At the r²SCAN+rVV10 level, TaNSe (space group No. 166) shows a m*_DOS (electrons) of 4.2 mₑ, a Nc at 300 K of 2.2e+20 per cm³, an energy of the next conduction band above the lowest one of 0.50 eV, a mh of 0.46 mₑ, a m*_DOS,h of 1.2 mₑ and a hole effective density of states (Nv) at 300 K of 3.5e+19 per cm³.